ordered In0.5Ga0.5AlO3 [Cm], superlattice with 1/1 periodicity by SevenNet-0 (machine-learned potential) → mean atomic volume 11.2 Å^3/atom